{"formula": "Zn5InGe", "sg": "P4/mmm, no. 123", "case": "fixed Au5InGe cell", "xc": "DFT (LDA)", "remark": "doubtful", "density of states within about 0.2 eV of the Fermi level [states/eV per atom]": 0.272}
{"formula": "amorphous 54La2O3-46Al2O3 (mol%)", "xc": "r2SCAN+rVV10", "remark": "a learned potential made the glass", "harmonic heat capacity (100 K) [J/(g K)]": 0.187, "harmonic heat capacity (150 K) [J/(g K)]": 0.273, "harmonic heat capacity (200 K) [J/(g K)]": 0.337, "harmonic heat capacity (250 K) [J/(g K)]": 0.386, "harmonic heat capacity (300 K) [J/(g K)]": 0.422, "harmonic heat capacity (400 K) [J/(g K)]": 0.469}
{"formula": "VCl3", "sg": "R-3c, no. 167", "xc": "DFT-HSE06", "net moment [μB per atom]": 0.50}
{"formula": "3R-MoSe2", "sg": "R3m, no. 160", "case": "Se 3d5/2 level", "xc": "DFT-HSE06", "binding energy from the valence band top [eV]": 53.26}
{"formula": "Ti4C2ON", "sg": "R-3m", "xc": "DFT-r2SCAN", "reflectance (450 nm) [%]": 29, "reflectance (550 nm) [%]": 24, "reflectance (633 nm) [%]": 39, "reflectance (650 nm) [%]": 44}
{"formula": "W2Si3O12", "sg": "C2/c", "xc": "a learned potential, harmonic, on a structure that the potential relaxed and DFT didn't", "lowest optical phonon at Γ (negative if imaginary) by a learned potential [cm⁻¹]": 80, "highest phonon at Γ without the LO shift by a learned potential [cm⁻¹]": 1190, "lowest phonon among the waves that double the cell (negative if imaginary) by a learned potential [cm⁻¹]": 36, "most imaginary phonon (negative, or 0 if there is none) by a learned potential [cm⁻¹]": 0, "top of the phonon spectrum by a learned potential [cm⁻¹]": 1206, "mean phonon frequency by a learned potential [cm⁻¹]": 502}
{"formula": "HgHf2Ti", "sg": "P4/mmm, no. 123", "xc": "DFT-PBEsol", "lowest optical phonon at the zone centre (negative if imaginary) [cm⁻¹]": 75.18}
{"formula": "ordered Hf4.5Ti0.5In", "sg": "P4/mmm, no. 123", "xc": "DFT-r2SCAN", "reflectance (450 nm) [%]": 52, "reflectance (550 nm) [%]": 56, "reflectance (633 nm) [%]": 60, "reflectance (650 nm) [%]": 61}
{"formula": "SrNiC2", "sg": "Amm2, no. 38", "case": "temp. 600 K", "xc": "DFT-r2SCAN", "lattice thermal conductivity [W/(m K)]": 7.1, "isotopically pure lattice thermal conductivity [W/(m K)]": 7.2, "lattice thermal conductivity in 100 nm grains [W/(m K)]": 5.2, "lattice thermal diffusivity [mm²/s]": 2.7, "isochoric heat capacity [MJ/(m³ K)]": 2.67, "heat capacity weighted anharmonic linewidth percent of frequency": 2.8}
{"formula": "Ca3Ag2", "sg": "Immm, no. 71", "xc": "DFT-r2SCAN", "states at the Fermi level per eV per atom of its element (Ca 3d)": 0.63, "states at the Fermi level per eV per atom of its element (Ag 4d)": 0.030}
{"formula": "β-LiAl", "sg": "Fd-3m", "xc": "DFT-r2SCAN", "interband ε2 (0.5 eV)": 7.7, "interband ε2 (0.75 eV)": 2.8, "interband ε2 (1 eV)": 5.0, "interband ε2 (1.25 eV)": 7.5, "interband ε2 (1.5 eV)": 35, "interband ε2 (2 eV)": 45}
{"formula": "K2HgZn3F12", "sg": "C2/m, no. 12", "xc": "DFT-r2SCAN", "states at the Fermi level per eV per atom of its element (Hg 5d)": 0.27, "states at the Fermi level per eV per atom of its element (Zn 3d)": 0.41, "states at the Fermi level per eV per atom of its element (F 2p)": 0.24}
{"formula": "zircon-type ScVO4", "sg": "I4_1/amd, no. 141", "case": "p-type carriers", "xc": "HSE06+SOC", "Seebeck coefficient at 600 K (doping 1e+18 per cm³) [μV/K]": 764, "Seebeck coefficient at 600 K (doping 1e+19 per cm³) [μV/K]": 566, "Seebeck coefficient at 600 K (doping 1e+20 per cm³) [μV/K]": 369, "Seebeck coefficient at 600 K (doping 1e+21 per cm³) [μV/K]": 185}
{"formula": "Mg5AuGa2", "sg": "Pbam, no. 55", "xc": "DFT-r2SCAN", "plasma frequency [eV]": 5.70, "rms Fermi velocity [×10⁵ m/s]": 8.68, "resistivity times mean free path [×10⁻¹⁶ Ω m²]": 14.0, "lowest plasma frequency [eV]": 5.23, "highest plasma frequency [eV]": 6.11, "resistivity times mean free path along best axis [×10⁻¹⁶ Ω m²]": 12.8}
{"formula": "Ca3Ru4Ge4", "sg": "I-43m, no. 217", "xc": "DFT-r2SCAN", "density [g/cm³]": 6.27, "energy above competing phases [meV/atom]": 24, "cohesive energy [eV/atom]": 4.83, "states at Fermi level [per eV per atom]": 0.35}
{"formula": "Cs2Ca2NpO6", "sg": "C2/m, no. 12", "xc": "DFT-r2SCAN", "energy above hull [meV/atom]": 50, "cohesive energy [eV/atom]": 5.29, "density [g/cm³]": 5.22, "formation energy with spin-orbit coupling [eV/atom]": -2.865}
{"formula": "wolframite-type NiMoO4(001) surface", "case": "t_film = 9.7 Å", "xc": "DFT-PBEsol", "remark": "not the ground state", "net moment [μB per atom]": 0.33}
{"formula": "ScRh2In", "sg": "P4/mmm, no. 123", "xc": "DFT-r2SCAN", "bulk modulus [GPa]": 164}
{"formula": "TiCuAl2(100) surface", "sg": "P4/mmm, no. 123", "xc": "DFT-r2SCAN", "surface energy [J/m²]": 1.99}
{"formula": "TaAl3 on diamond(110)", "xc": "DFT-r2SCAN", "interface energy [J/m²]": 3.60}
{"formula": "Tl3SmY2Se6", "sg": "C2/m", "xc": "r2SCAN+rVV10", "energy of formation [eV per atom]": -1.60}
{"formula": "CsRbCdCl4", "sg": "I4mm, no. 107", "xc": "r2SCAN+rVV10", "electron mass (in the ab plane) [m_e]": 0.42, "electron mass (along c) [m_e]": 0.90}
{"formula": "Na3Cu2FeO6", "sg": "C2/m, no. 12", "xc": "DFT-HSE06", "free path beyond which half of the heat is carried at 300 K by the Boltzmann equation in HSE06 [nm]": 25.6, "share of the heat-carrying phonons' scattering that is by four-phonon collisions at 300 K by the Boltzmann equation in HSE06 [%]": 5.9, "share of the lattice thermal conductivity in HSE06 at 300 K that is left in grains of 50 nm [%]": 61.8}
{"formula": "Pt2CuLi", "sg": "Pmmm, no. 47", "xc": "TM", "volume [Å³ per atom]": 13.2}
{"formula": "Al2Sn(BO3)2F2", "sg": "I4_1/amd, no. 141", "case": "O-site N (NO), Wyck. 16h, x/a = 0, y/b = 0.01, z/c = 0.88", "xc": "r2SCAN with HSE06 band edges", "remark": "further charges may be stable", "transition level above valence band (0/-1) [eV]": 2.17, "transition level below conduction band (0/-1) [eV]": 3.16}
{"formula": "Gd6ZnSi2S14", "sg": "P3, no. 143", "xc": "DFT-r2SCAN", "nearest neighbours (Si–S) [Å]": 2.09, "nearest neighbours (Zn–S) [Å]": 2.51, "nearest neighbours (Gd–S) [Å]": 2.76}
{"formula": "YSc3Ir2", "sg": "Pmc2_1, no. 26", "xc": "DFT-r2SCAN", "mean Bader basin volume (Y) [Å³]": 16.3, "mean Bader basin volume (Sc) [Å³]": 12.1, "mean Bader basin volume (Ir) [Å³]": 36.6}
{"formula": "amorphous C54Si28N18 at 2.683 g/cm³", "xc": "r2SCAN+rVV10", "remark": "a learned potential made the glass; the alloy has partly unmixed; this method failed its lab check; its conductivities tend to be low", "Allen-Feldman thermal conductivity (600 K) [W/(m K)]": 1.65}
{"formula": "In2MnTeO8", "sg": "Cmmm", "case": "Mg substituting for In, 1 in 4", "xc": "r2SCAN+rVV10", "substitution energy [eV]": -0.86}
{"formula": "2H-TaSe2", "sg": "P6_3/mmc, no. 194", "xc": "rVV10", "lattice constant a [Å]": 3.496, "lattice constant c [Å]": 13.07, "experiment": "a = 3.43, c = 12.71 Å (2H)"}
{"formula": "Ag3Zn3Al", "sg": "P63/m", "xc": "DFT-r2SCAN", "plasma frequency [eV]": 7.62, "rms Fermi velocity [×10⁵ m/s]": 12.2, "resistivity times mean free path [×10⁻¹⁶ Ω m²]": 10.7, "lowest plasma frequency [eV]": 7.35, "highest plasma frequency [eV]": 8.15, "resistivity times mean free path along best axis [×10⁻¹⁶ Ω m²]": 9.72}
{"formula": "ordered SnTe0.5S0.5", "sg": "Pmc2_1, no. 26", "xc": "r2SCAN+rVV10", "volume [Å³ per atom]": 28.9}